Computed values

compound; theory; remark; unrelaxed work of separation [J/m²]; spacing [Å]; work function of the contact [eV]; change of vacuum level on adding the sheet [eV]
1L-PdSe2/Ti(10-10); r2SCAN+rVV10; the sheet didn't stay whole; 6.23; 1.17; 4.06; 1.17
1L-ZrNCl/Ir(100); r2SCAN+rVV10; -; 0.413; 3.15; 5.74; -0.765
monolayer GeSe on Cu(100); r2SCAN+rVV10; the sheet didn't stay whole; 1.33; 2.33; 4.63; -0.258
1L-PtTe2/Rh(111); r2SCAN+rVV10; the sheet didn't stay whole; 2.04; 2.34; 5.28; -0.501
1L-InSe/HfTe2; r2SCAN+rVV10; -; 0.264; 3.32; 4.88; 0.0136
monolayer GaS on ZrSiS; r2SCAN+rVV10; -; 0.251; 3.355; 4.820; -0.018
1L-BiOI/Sb(0001); r2SCAN+rVV10; -; 0.212; 3.639; 4.305; 0.197
1L-MoSe2/ZrTe2; r2SCAN+rVV10; -; 0.268; 3.57; 5.04; -0.0615
1L-MoS2/Nb(110); r2SCAN+rVV10; the sheet didn't stay whole; 2.41; 1.97; 4.68; 0.213
1L-α-In2Se3 (octahedral In down)/Pd(111); r2SCAN+rVV10; the sheet didn't stay whole; 1.642; 2.197; 5.389; -1.293
1L-PbI2/Os(10-10); r2SCAN+rVV10; the sheet didn't stay whole; 2.00; 2.65; 5.17; -0.217
1L-InSe/Ti(11-20); r2SCAN+rVV10; the sheet didn't stay whole; 5.897; 1.015; 3.308; 1.943